Calculated properties

Crystal, Space group, Functional, Result
A15 Nb₃Ga, -, r2SCAN, unit-cell volume (Z = 2) 137.4 Å³
Ruddlesden-Popper Sr₂ZrO₄, No. 139, r2SCAN, unit-cell volume (Z = 2) 216.6 Å³
tetragonal La₃Cu₂, No. 139, r2SCAN, unit-cell volume (Z = 2) 270.8 Å³
trigonal Hf₂TiRh₉, No. 164, PBEsol, unit-cell volume (12 atoms) 173.2 Å³
rhombohedral MgSnO₂, No. 166, WC, "unit-cell volume (hexagonal axes, Z = 3) 153.8 Å³"
monoclinic Ag₂CuVO₄, No. 9, r2SCAN, volume of the conventional unit cell (Z = 4) 425.6 Å³
β-As2Te3, R-3m, optB86b-vdW, "cell volume (hexagonal axes, 15 atoms) 421.9 Å³"
PN, C2/m, r²SCAN+D3(BJ), cell volume V (Z = 4) 157.2 Å³
orthorhombic ZnAlNOF₆, No. 46, HSE06+D3, unit cell volume 504.8 Å³; number of atoms in the cell 40
ReMn2Ga, Fm-3m, r2SCAN, unit cell volume (16 atoms) 195.5 Å³
hexagonal Hf₃GeC₂, No. 194, PBEsol, conventional cell volume 173.3 Å³; number of atoms in the cell 12
orthorhombic V₆CrFe, No. 65, r2SCAN, cell volume 203.2 Å³; number of atoms in the cell 16
monoclinic VMo₄, No. 12, PET-OMat-S (machine-learned potential), volume of the conventional unit cell (Z = 2) 153.0 Å³; volume per atom 15.30 Å³
monoclinic EuMg₃(BF₄)₈, No. 12, r²SCAN+rVV10, unit-cell volume (88 atoms) 1026 Å³
trigonal CdBe₂N₂, No. 164, PBEsol, volume of the unit cell (5 atoms) 44.31 Å³
SrSnBr6, Fm-3m, SevenNet-0 (machine-learned potential), conventional cell volume 1522 Å³; number of formula units Z 4
Ta4Ir5As5, I-4, PBEsol, conventional cell volume (28 atoms) 525.5 Å³
tetragonal BaNiSn₃, No. 107, r²SCAN+SOC, cell volume V (10 atoms) 256.1 Å³
half-Heusler ZrCoSb, F-43m, PET-OMat-S (machine-learned potential), conventional cell volume (Z = 4) 226.4 Å³
tetragonal YIn₂GaN₄, No. 111, r2SCAN, unit cell volume 120.4 Å³; number of atoms in the cell 8
orthorhombic Ga₂AlN₂As, No. 44, PBEsol, cell volume V (12 atoms) 170.7 Å³; volume per atom 14.23 Å³
orthorhombic Sr₂MgSb₂, No. 36, r2SCAN, conventional cell volume 686.0 Å³; number of atoms in the cell 20
monoclinic Ca₄SbNbS₈, No. 12, PBE, conventional cell volume (28 atoms) 696.6 Å³
cubic DyLu₃Hg₄, No. 229, r2SCAN, volume of the unit cell 386.4 Å³; number of atoms in the cell 16